monoclinic Zr2Sc2Se5S [Pm, No. 6] | PBEsol | unit cell volume (10 atoms): 228.4 Å³
orthorhombic Ni4PtPdB2 [Amm2, No. 38] | r2SCAN | unit cell volume (Z = 2): 165.4 Å³ | volume per atom: 10.34 Å³
orthorhombic CdCu2SiS2Se2 [Fmm2, No. 42] | HSE06 | unit cell volume: 672.9 Å³ | number of atoms in the cell: 32
orthorhombic Ta2CaO6 [Pbcn, No. 60] | HSE06 | unit cell volume (36 atoms): 457.6 Å³